According to r2SCAN+rVV10, Li3Hf3Ta2Co5Ge5 [C2] has a net moment per formula unit of 0.00 μB.
At the r²SCAN level, Sr21B6N20 [P1] shows a net moment per formula unit of 0.00 μB.
At the PBE+U level, LiCuMnF4 [Imma] (remark: another spin order may be lower) shows a net moment per formula unit of 5.00 μB.
According to r²SCAN, Ta10C9 [R-3m] has a net moment per formula unit of 0.00 μB.
According to HSE06, BaNb2O6 [Pbam] has a net moment per formula unit of 0.00 μB.
At the optPBE-vdW level, CePdIn2 [Cmcm] shows a net moment per formula unit of 0.76 μB.
At the r²SCAN level, Li9Zn2P2F7 [Pm] shows a net moment per formula unit of 0.00 μB.
According to r2SCAN+rVV10, Li2VCl6 [R-3] has a net moment per formula unit of 1.00 μB.